Simulation summary

hexagonal Zr3AuC2 (space group P6_3/mmc) was studied in r2SCAN, where its stiffness coefficient c11 equals 298 GPa, its stiffness coefficient c12 equals 94.3 GPa, its stiffness coefficient c13 equals 116 GPa and its stiffness coefficient c33 equals 255 GPa.

Within r2SCAN, cubic Li23Sr6 (space group Fm-3m) is found to have a stiffness coefficient c11 of 19.4 GPa, a stiffness coefficient c12 of 10.2 GPa and a stiffness coefficient c44 of 8.1 GPa.

Within r2SCAN, monoclinic Ho7Au2Te2 (space group C2/m) is found to have a stiffness coefficient c44 of 39.3 GPa, a stiffness coefficient c55 of 34.9 GPa, a stiffness coefficient c66 of 40.8 GPa, a stiffness coefficient c15 of -0.4 GPa, a stiffness coefficient c25 of 1.2 GPa and a stiffness coefficient c35 of 1.2 GPa.

Within r2SCAN, monoclinic La3Co4Ga2 (space group C2/m) is found to have a stiffness coefficient c44 of 34.2 GPa, a stiffness coefficient c55 of 23.5 GPa, a stiffness coefficient c66 of 22.6 GPa, a stiffness coefficient c15 of -9.5 GPa, a stiffness coefficient c25 of 17.5 GPa and a stiffness coefficient c35 of 20.0 GPa.

Sr3Cu2IrO9 (space group P-3m1) was studied in r2SCAN, where its stiffness coefficient c11 equals 258 GPa, its stiffness coefficient c12 equals 104 GPa, its stiffness coefficient c13 equals 94.8 GPa, its stiffness coefficient c33 equals 251 GPa, its stiffness coefficient c44 equals 66.6 GPa and its stiffness coefficient c14 equals 10.8 GPa.

BaPdGe3 (space group I4mm) was studied in r2SCAN, where its stiffness coefficient c11 equals 119 GPa, its stiffness coefficient c12 equals 54.3 GPa, its stiffness coefficient c13 equals 52.2 GPa, its stiffness coefficient c33 equals 117 GPa, its stiffness coefficient c44 equals 43.4 GPa and its stiffness coefficient c66 equals 38.0 GPa.

orthorhombic Mn2ZrTaO8 (space group Cmmm) was studied in r2SCAN+U, where its stiffness coefficient c11 equals 486 GPa, its stiffness coefficient c12 equals 25.4 GPa, its stiffness coefficient c13 equals 111 GPa, its stiffness coefficient c22 equals 325 GPa, its stiffness coefficient c23 equals 151 GPa and its stiffness coefficient c33 equals 469 GPa.

orthorhombic Li3NbO4 (space group Pmn2_1) was studied in r2SCAN, where its stiffness coefficient c11 equals 121 GPa, its stiffness coefficient c12 equals 49.9 GPa, its stiffness coefficient c13 equals 50.6 GPa, its stiffness coefficient c22 equals 115 GPa, its stiffness coefficient c23 equals 49.5 GPa and its stiffness coefficient c33 equals 64.1 GPa.